With HSE06, we obtain for FeBiO4 (I41/a, No. 88) a largest magnitude of the magnetisation integrated over one Fe-centred atomic sphere of 3.88 Bohr magnetons. With HSE06, we obtain for PdNiLa2O6 (C2/m, No. 12) a largest magnitude of the magnetisation integrated over one Ni-centred atomic sphere of 1.64 Bohr magnetons. Calculations on MnNa2KCl6 (P1, No. 1) with HSE06 yield a largest magnitude of the magnetisation integrated over one Mn-centred atomic sphere of 3.77 Bohr magnetons. Calculations on Mn2Rb3Br4Cl3 (Immm, No. 71) with HSE06 yield a largest magnitude of the magnetisation integrated over one Mn-centred atomic sphere of 4.46 Bohr magnetons. With HSE06, we obtain for Mn3YBa2O8 (P4/mmm, No. 123) a largest magnitude of the magnetisation integrated over one Mn-centred atomic sphere of 3.62 Bohr magnetons. Calculations on Ba3TiNb2O9 (P-3m1) with HSE06 yield a largest magnitude of the magnetisation integrated over one Ti-centred atomic sphere of 0.14 Bohr magnetons. With HSE06, we obtain for NiNa4TeO6 (P-1, No. 2) a largest magnitude of the magnetisation integrated over one Ni-centred atomic sphere of 1.71 Bohr magnetons. With HSE06, we obtain for CuI2Br4 (P1, No. 1) a largest magnitude of the magnetisation integrated over one Cu-centred atomic sphere of 0.44 Bohr magnetons.